Computed values

- Ga₂Ni₅Ca (No. 71): r²SCAN resistivity times mean free path along worst axis 25.5 ×10⁻¹⁶ Ω m²
- GaAu₄Cu₅ (No. 2): r²SCAN elastic constant (C24) -5.6 GPa, elastic constant (C25) 6.6 GPa, elastic constant (C26) 12.7 GPa, elastic constant (C34) -7.3 GPa, elastic constant (C35) -13.1 GPa, elastic constant (C36) -0.3 GPa
- Hf₂ScN₃ (No. 164): r²SCAN daylight through a 10 nm film 79 %, width of hyperbolic range 0.00 eV, mean interband ε2 from 800 to 2500 nm 15
- LiBa3SbO6 (R-3c): r²SCAN electron density of states mass 0.48 m_e, effective density of conduction states at 300 K 8.3e+18 per cm³, distance to the next conduction band 0.57 eV, hole mass 2.9 m_e, hole density of states mass 6.0 m_e, effective density of valence states at 300 K 3.7e+20 per cm³
- AlCu₃Ni₄ (No. 139): r²SCAN shear modulus 68 GPa, Young's modulus 183 GPa
- SnNiCu₂ (No. 59): r²SCAN states at Fermi level with spin-orbit coupling 0.39 per eV per atom
- Ga₄O₉B₂ (No. 12): HSE computed least direct gap 5.32 eV, computed band gap with spin-orbit coupling 5.32 eV; vs experiment: band gap 4.46 eV (powder, hydrothermal synthesis)
- Ge₂Si₁₀H₃, 2D sheet, outermost H replaced by Br: GGA-PBEsol ionization energy 5.17 eV
- OsLi₈O₆ (No. 2): r²SCAN cohesive energy with spin-orbit coupling 4.33 eV/atom
- C₁₅H₁₅NO₈ (No. 2), nitrogen vacancy (V_N), at the chemical potentials of the host's decomposition phases: r2SCAN+rVV10 with HSE06 band edges formation energy with Fermi level in mid gap 0.63 eV
- GaSr₃ (No. 123): r2SCAN+D3(BJ) (remark: doubtful: it includes the strain energy of another functional's geometry) energy of formation -0.21 eV/atom
- PdZnMgF₆ (No. 163), neutral magnesium vacancy (V_Mg), Mg-rich regime: r²SCAN defect formation energy 9.72 eV